First-principles data

## triclinic CoGa<sub>7</sub>Si<sub>8</sub>O<sub>28</sub> (No. 1)
r²SCAN results
atomic volume: 11.0 Å³ per atom

## triclinic Sc<sub>2</sub>Mo<sub>2</sub>BC<sub>2</sub> (No. 1)
HSE results
electronic density of states near the Fermi level (within about 0.4 eV): 0.350 states/eV per atom
energy of mixing ΔE<sub>mix</sub> (reference states: Sc<sub>2</sub>Mo<sub>2</sub>C<sub>3</sub> and Sc<sub>2</sub>Mo<sub>2</sub>B<sub>3</sub>, both in space group C2/m): 24.5 meV/atom

## ThNi2Zn (R-3m)
r²SCAN results
V<sub>zz</sub> at the Th nucleus: -7.69 ×10²¹ V/m²
thorium electric field gradient (EFG) asymmetry parameter: 0.00
magnitude of e²qQ/h at the Th site: 579 MHz
maximum thorium nuclear quadrupole resonance (NQR) frequency: 174 MHz
V<sub>zz</sub> at the Ni nucleus: 4.80 ×10²¹ V/m²
nickel electric field gradient (EFG) asymmetry parameter: 0.00

## monoclinic InSbS (No. 12), 300 K
r2SCAN+rVV10 results
lattice thermal conductivity along the a axis within a single 100 nm grain: 1.1 W/(m·K)
lattice thermal conductivity κ<sub>L</sub> of an individual 100 nm crystallite along the b axis: 6.2 W/(m·K)
κ<sub>L</sub> along c in a single 100 nm grain: 1.7 W/(m·K)